{"formula": "CaSnO3", "sg": "#161", "xc": "r2SCAN+rVV10", "highest hole effective mass in any crystal direction [mₑ]": 3.19, "energy separation between the highest and second-highest valence bands at the VBM k-point [eV]": 0.34, "minimum energy separation to the next conduction band for states near the CBM [eV]": 3.25, "closest approach in energy of the top valence band to the next lower band around the VBM [eV]": 0.24}
{"formula": "Zn3BeS4", "sg": "#25", "xc": "r2SCAN", "highest hole effective mass in any crystal direction [mₑ]": 3.96, "energy separation between the highest and second-highest valence bands at the VBM k-point [eV]": 0.07, "minimum energy separation to the next conduction band for states near the CBM [eV]": 0.29, "closest approach in energy of the top valence band to the next lower band around the VBM [eV]": 0.01}
{"formula": "MgTiN2", "sg": "R-3m", "xc": "r2SCAN", "highest hole effective mass in any crystal direction [mₑ]": 2.19, "valence-band DOS effective mass [mₑ]": 1.00, "energy separation between the highest and second-highest valence bands at the VBM k-point [eV]": 0.00, "closest approach in energy of the top valence band to the next lower band around the VBM [eV]": 0.00, "limited electron density-of-states effective mass [mₑ]": 1.30}
{"formula": "RbLi3O2", "sg": "#12", "xc": "r2SCAN", "highest hole effective mass in any crystal direction [mₑ]": 10.74, "energy separation between the highest and second-highest valence bands at the VBM k-point [eV]": 0.18, "minimum energy separation to the next conduction band for states near the CBM [eV]": 1.60, "closest approach in energy of the top valence band to the next lower band around the VBM [eV]": 0.00}
{"formula": "LiCrTiS4", "sg": "#10", "xc": "r2SCAN+rVV10", "highest hole effective mass in any crystal direction [mₑ]": 10.23, "energy separation between the highest and second-highest valence bands at the VBM k-point [eV]": 0.02, "minimum energy separation to the next conduction band for states near the CBM [eV]": 0.27, "closest approach in energy of the top valence band to the next lower band around the VBM [eV]": 0.00}
{"formula": "KCrSnS4", "sg": "#10", "xc": "r2SCAN", "remark": "or more", "highest hole effective mass in any crystal direction [mₑ]": 50}
{"formula": "HgAsO3", "sg": "#162", "xc": "r2SCAN+rVV10", "highest hole effective mass in any crystal direction [mₑ]": 1.83, "energy separation between the highest and second-highest valence bands at the VBM k-point [eV]": 0.97, "minimum energy separation to the next conduction band for states near the CBM [eV]": 3.61, "closest approach in energy of the top valence band to the next lower band around the VBM [eV]": 0.79, "magnitude of the exchange splitting of the conduction band edge [eV]": 0.00, "energy separation between the VBM and the opposite-spin valence band edge [eV]": 0.00}
{"formula": "LaAgTiO4", "sg": "P4/nmm", "xc": "r2SCAN", "remark": "or more", "highest hole effective mass in any crystal direction [mₑ]": 50}